Task: estimate the r2SCAN+SOC result for p-type transport in Ag3(SO4)F (P-43m, no. 215) (remark: The undoped crystal's own electrons and holes change the coefficient by 10 μV/K or more up to 10¹⁸ per cm³ at 900 K, and the second set's often at heavier doping and lower temperature too. Those values hang on the gap, and on giving electrons and holes the same relaxation time. r2SCAN usually makes a gap too narrow. HSE06 gives these bands a gap of 2.55 eV).
Answer: max. power factor/τ (T = 300 K) 15 ×10¹⁰ W/(m K² s), max. power factor/τ (T = 600 K) 44 ×10¹⁰ W/(m K² s) and max. power factor/τ (T = 900 K) 58 ×10¹⁰ W/(m K² s)

Q: What does r²SCAN give for the (111) surface of Ti2Ru4AlSi (P4/mmm)?
A: The work function φ is 4.0 eV.

Task: estimate the PBE0 result for tungsten substituting for indium paired with aluminum substituting for indium in c-indium sesquioxide.
Answer: E_b (positive = bound) for Al_In^{×} + W_In^{•••} → (Al_In–W_In)^{•••} 0.18 eV

Task: estimate the HSE result for LiCrAs2O7 (C2, no. 5).
Answer: calculated min. direct gap 4.80 eV

Q: What does r²SCAN give for BaAgInSn2 (I4mm, no. 107)?
A: The Ba 5p orbital occupancy per atom is 6.0, the centroid of the occupied Ba 5p PDOS (E_F = 0) is -14.06 eV, the Ag 4d orbital occupancy per atom is 9.8, the centroid of the occupied Ag 4d PDOS (E_F = 0) is -5.19 eV, the In 5s orbital occupancy per atom is 1.3 and the centroid of the occupied In 5s PDOS (E_F = 0) is -5.46 eV.

Task: estimate the r²SCAN result for lead substituting for lithium in lithium manganese dioxide (Fddd, no. 70) (1 out of 8) (remark: doubtful: two programs disagree under PBEsol).
Answer: largest local spin magnetic moment μ_spin 4.333 μ_B

Task: estimate the r²SCAN result for Ca2TiPt4Ga3 (P-4m2, no. 115).
Answer: DOS at E_F with SOC 0.52 per eV per atom

Task: estimate the HSE result for NbPdNi2Si4 (Pm, no. 6).
Answer: density of electronic states g(E) within roughly 0.2 eV on either side of the Fermi level 0.238 states/eV per atom

Task: estimate the HSE12s result for Ba2PtAu (Amm2, no. 38).
Answer: softest optical mode frequency at q = 0 (negative if unstable) 48.30 cm⁻¹

Q: What does r²SCAN give for CsAcSe2 (P63/mmc) (on the lattice of CsAcTe2)?
A: The bulk modulus is 12 GPa.

Task: estimate the HSE result for K3PuV2O8 (P-3m1, no. 164).
Answer: calculated E_gap 2.2 eV

Q: What does r²SCAN give for PtAu2 (I4/mmm, no. 139)?
A: The E_f is 0.0 eV per atom.